HSE06 with independent particles, at 589 nm run on Sn2O3 (R-3), wavelength: 589 finished: real part of the refractive index at 589 nm from HSE06 bands (provided the direct gap exceeds the photon energy) = 1.97, HSE06 birefringence at 589 nm (if below the direct band gap) = 0.045